DFT results

Sc6AlN7 (No. 148) was studied in DFT-PBEsol, where its cell volume (hexagonal axes, Z = 3) equals 452.8 Å³.
Within DFT-r2SCAN, Mn6Ni16P7 (No. 225) is found to have a cell volume (116 atoms) of 1300 Å³.
Within DFT-HSE06, Ba4Pd2HfO8 (No. 119) is found to have a cell volume of 489.0 Å³ and a number of formula units Z of 2.
Tl3CdBr6 (P21/c) was studied in r²SCAN+rVV10, where its cell volume equals 635.8 Å³ and its number of formula units Z equals 2.
Within DFT-r2SCAN, AlIn3Sb4 (P-43m) is found to have a cell volume of 269.1 Å³ and a number of atoms in the cell of 8.
Within DFT-PBEsol, BaIn (No. 63) is found to have a cell volume of 302.4 Å³ and a number of formula units Z of 4.
Within r²SCANh, half-Heusler NaMgP is found to have a cell volume of 252.1 Å³, a number of formula units Z of 4 and a volume per atom of 21.01 Å³.
SrLa3Ir (Imma) was studied in DFT-r2SCAN, where its cell volume (Z = 4) equals 765.8 Å³.